Computed values

La3Ir7Rh2 (R-3m) was studied in PBEsol, where its bulk modulus B equals 205 GPa.

A N-on-O substitution (N_O) in Rh2O3(II)-type Ga2O3 (Wyckoff 8d, x = 0.15, y = 0.39, z = 0.4, optimal growth conditions for forming this defect) was studied in r2SCAN with HSE06 band edges (remark: further charges may be stable), where its formation energy with the Fermi level at midgap equals 3.10 eV.